{"formula": "Cu2BeGeS4", "sg": "I-42m", "case": "absolute temperature 300 K", "xc": "r2SCAN meta-GGA", "lattice thermal conductivity [W/(m K)]": 9.2, "isotopically pure lattice thermal conductivity [W/(m K)]": 9.3, "lattice thermal conductivity in 100 nm grains [W/(m K)]": 4.1, "lattice thermal diffusivity [mm²/s]": 4.4, "isochoric heat capacity [MJ/(m³ K)]": 2.09, "heat capacity weighted anharmonic linewidth percent of frequency": 2.1}
{"formula": "Ca3CoO", "sg": "Pm-3m", "case": "magnetic configuration: parallel", "xc": "r2SCAN meta-GGA", "largest spin moment on one atom [μB]": 1.825}
{"formula": "Al3As2P", "sg": "P3m1", "xc": "PET-OMat-S+D3(BJ) (machine-learned potential)", "energy of formation [eV/atom]": -0.46}
{"formula": "Ba2Au7Ge", "sg": "P-4m2", "xc": "r2SCAN meta-GGA", "interband ε2 (0.5 eV)": 32, "interband ε2 (0.75 eV)": 33, "interband ε2 (1 eV)": 30, "interband ε2 (1.25 eV)": 30, "interband ε2 (1.5 eV)": 23, "interband ε2 (2 eV)": 21}
{"formula": "V2Rh3In", "sg": "P4/mmm", "xc": "r2SCAN meta-GGA", "elastic constant (C11) [GPa]": 378, "elastic constant (C12) [GPa]": 75.9, "elastic constant (C13) [GPa]": 158, "elastic constant (C33) [GPa]": 299, "elastic constant (C44) [GPa]": 98.9, "elastic constant (C66) [GPa]": 62.4}
{"formula": "TiWSi", "sg": "Pnma", "xc": "r2SCAN meta-GGA", "states at the Fermi level per eV per atom of its element (Ti 3d)": 0.68, "states at the Fermi level per eV per atom of its element (W 5d)": 0.44, "states at the Fermi level per eV per atom of its element (Si 3p)": 0.071}
{"formula": "Gd(OH)Se", "sg": "P21/m", "xc": "r2SCAN meta-GGA", "elastic constant (C11) [GPa]": 148, "elastic constant (C12) [GPa]": 36.1, "elastic constant (C13) [GPa]": 45.5, "elastic constant (C22) [GPa]": 110, "elastic constant (C23) [GPa]": 33.8, "elastic constant (C33) [GPa]": 94.8}
{"formula": "KYS2", "sg": "R-3m", "xc": "r²SCAN+rVV10", "field gradient Vzz (K) [×10²¹ V/m²]": -1.84, "field gradient's asymmetry (K)": 0.00, "quadrupole coupling size (K) [MHz]": 2.69, "highest NQR line (K) [MHz]": 1.34, "field gradient Vzz (Y) [×10²¹ V/m²]": 1.92, "field gradient's asymmetry (Y)": 0.00}
{"formula": "SrO(100) [Fm-3m]/InSb(110) [F-43m] junction", "xc": "r²SCAN+rVV10 with HSE06 band edges", "valence offset (film less substrate) [eV]": -2.30, "conduction offset (film less substrate) [eV]": 2.38}
{"formula": "SrRh2SnSb", "sg": "P4/nmm", "xc": "r2SCAN meta-GGA", "mean Bader basin volume (Sr) [Å³]": 18.6, "mean Bader basin volume (Rh) [Å³]": 22.7, "mean Bader basin volume (Sn) [Å³]": 21.9, "mean Bader basin volume (Sb) [Å³]": 24.1}
{"formula": "TaRu3", "sg": "R-3m", "xc": "r2SCAN meta-GGA", "reflectance (450 nm) [%]": 60, "reflectance (550 nm) [%]": 61, "reflectance (633 nm) [%]": 63, "reflectance (650 nm) [%]": 63}
{"formula": "Cr2CoC", "sg": "Pnma", "xc": "r2SCAN meta-GGA", "resistivity times mean free path along worst axis [×10⁻¹⁶ Ω m²]": 63.9}
{"formula": "RbCuO", "sg": "I4/mmm", "xc": "HSE06 hybrid DFT", "calculated smallest direct gap [eV]": 2.753}
{"formula": "C5H10N2O6", "sg": "P2_1", "xc": "r²SCAN+rVV10", "electrons per atom (filled shells, C 2p)": 2.2, "band centre from the valence band top (filled shells, C 2p) [eV]": -5.37, "electrons per atom (filled shells, H 1s)": 0.5, "band centre from the valence band top (filled shells, H 1s) [eV]": -6.34, "electrons per atom (filled shells, O 2p)": 4.7, "band centre from the valence band top (filled shells, O 2p) [eV]": -3.41}
{"formula": "C3H6Br2Cu2N6", "sg": "P21/m", "xc": "r²SCAN+rVV10", "electrons per atom (filled shells, H 1s)": 0.4, "band centre from the valence band top (filled shells, H 1s) [eV]": -8.75, "electrons per atom (filled shells, Br 4p)": 5.5, "band centre from the valence band top (filled shells, Br 4p) [eV]": -3.77}
{"formula": "CrTaSiO6", "sg": "P-31c", "case": "temperature: 300", "xc": "Boltzmann equation in PET-OMat, on a structure that the potential relaxed and DFT didn't", "mean lattice thermal conductivity at 300 K by the Boltzmann equation in a learned potential [W/(m K)]": 18.66, "lattice thermal conductivity in its best direction at 300 K by the Boltzmann equation in a learned potential [W/(m K)]": 18.91, "lattice thermal conductivity in its worst direction at 300 K by the Boltzmann equation in a learned potential [W/(m K)]": 18.53, "ratio of the best direction's lattice thermal conductivity to the worst's at 300 K by the Boltzmann equation in a learned potential": 1.02, "mean lattice thermal conductivity with one isotope of each element at 300 K by the Boltzmann equation in a learned potential [W/(m K)]": 18.73, "mean width of the phonons, as a share of their frequency, at 300 K by the Boltzmann equation in a learned potential [%]": 0.83}
{"formula": "α-CuGaO2", "xc": "r2SCAN meta-GGA", "remark": "the highest polar mode's", "TO phonon at Γ [cm⁻¹]": 622}
{"formula": "Nb4Re", "sg": "R-3m", "xc": "r2SCAN meta-GGA", "states at the Fermi level [per eV per atom]": 0.75}
{"formula": "LaAlS3", "sg": "R-3c", "case": "uniaxial ε_[1-100] = +3%, ε⊥ = 0", "xc": "r2SCAN meta-GGA", "energy relative to the unstrained cell [meV/atom]": 7.005, "uniaxial stress, positive in tension [GPa]": 3.605}
{"formula": "Ba2LaRuS5O", "sg": "I4mm", "xc": "r²SCAN+D3(BJ)-ATM", "remark": "not the ground state", "net moment [μB/atom]": 0.29}
{"formula": "RbK2AlF6", "sg": "P2_1/c", "xc": "r2SCAN meta-GGA", "electrons per atom (filled shells, F 2p)": 5.8, "band centre from the valence band top (filled shells, F 2p) [eV]": -1.21}
{"formula": "InBF4", "sg": "Pmn2_1", "case": "holes", "xc": "HSE06 with spin–orbit coupling", "Seebeck coefficient at 300 K (doping 1e+18 per cm³) [μV/K]": 761, "Seebeck coefficient at 300 K (doping 1e+19 per cm³) [μV/K]": 563, "Seebeck coefficient at 300 K (doping 1e+20 per cm³) [μV/K]": 364, "Seebeck coefficient at 300 K (doping 1e+21 per cm³) [μV/K]": 169}
{"formula": "Sr2Ni3", "sg": "P-3m1", "case": "(10-10) surface, thickness t = 14.0 Å", "xc": "HSE06 hybrid DFT", "calculated band gap [eV]": 0.00}
{"formula": "antifluorite Na2S", "case": "substitutional Ca impurity at the Na site, at the defect's most favorable μ limit", "xc": "r²SCAN with HSE06 band edges", "formation energy with Fermi level in mid gap [eV]": -0.49}